DFT results

Ga2AuLa3 (P4/mmm, tetragonal); r2SCAN; E_hull: 78 meV per atom; energy of cohesion: 4.16 eV per atom; DOS(EF): 0.96 per eV per atom; unrenormalised electronic heat capacity coefficient: 13.62 mJ/(mol K²); mass density: 7.76 g/cm3; SOC-corrected formation energy: -0.686 eV per atom
BiSrBa2O5 (Cmc2_1, orthorhombic); r2SCAN; E_hull: 91 meV per atom; energy of cohesion: 4.80 eV per atom; DOS(EF): 0.09 per eV per atom; unrenormalised electronic heat capacity coefficient: 1.89 mJ/(mol K²); mass density: 6.58 g/cm3; SOC-corrected formation energy: -2.265 eV per atom
Sn2ZnPt2NiLa3 (Amm2, orthorhombic); r2SCAN; E_hull: 21 meV per atom; energy of cohesion: 4.91 eV per atom; DOS(EF): 0.64 per eV per atom; unrenormalised electronic heat capacity coefficient: 13.50 mJ/(mol K²); mass density: 9.52 g/cm3; SOC-corrected formation energy: -0.914 eV per atom
Ni6FeSb (P-6m2, hexagonal); r2SCAN; E_hull: 79 meV per atom; energy of cohesion: 4.44 eV per atom; DOS(EF): 0.82 per eV per atom; unrenormalised electronic heat capacity coefficient: 15.52 mJ/(mol K²); mass density: 9.37 g/cm3; SOC-corrected formation energy: -0.049 eV per atom
InZn2Sc (Ama2, orthorhombic); r2SCAN; E_hull: 83 meV per atom; energy of cohesion: 2.64 eV per atom; DOS(EF): 0.36 per eV per atom; unrenormalised electronic heat capacity coefficient: 3.40 mJ/(mol K²); mass density: 6.54 g/cm3
SnPt5P (P4/mmm, tetragonal); r2SCAN; E_hull: 19 meV per atom; energy of cohesion: 5.42 eV per atom; DOS(EF): 0.33 per eV per atom; unrenormalised electronic heat capacity coefficient: 5.46 mJ/(mol K²); mass density: 16.8 g/cm3; SOC-corrected formation energy: -0.367 eV per atom
GaAg6Ca12 (Im-3, cubic); r2SCAN; E_hull: 66 meV per atom; energy of cohesion: 2.59 eV per atom; DOS(EF): 0.78 per eV per atom; unrenormalised electronic heat capacity coefficient: 34.8 mJ/(mol K²); mass density: 3.47 g/cm3
Ga3Mg9Ba (C2/m, monoclinic); r2SCAN; E_hull: 44 meV per atom; energy of cohesion: 2.15 eV per atom; DOS(EF): 0.35 per eV per atom; unrenormalised electronic heat capacity coefficient: 10.7 mJ/(mol K²); mass density: 3.20 g/cm3